{"formula": "rhombohedral SnSc2BaO6", "sg": "R32", "xc": "PBE+U+D3(BJ)-ATM", "cell volume (hexagonal axes) [Å³]": 405.6, "number of formula units Z": 3}